Calculated properties

When ordered ScSI0.5Br0.5 (space group Pmm2) is calculated with r²SCAN+rVV10, the volume is 27 Å³/atom.